triclinic Sr$_{24}$Ta$_{8}$O$_{43}$ in #1 by r2SCAN meta-GGA => separation of the two highest valence bands in the VBM spin channel 0.25 eV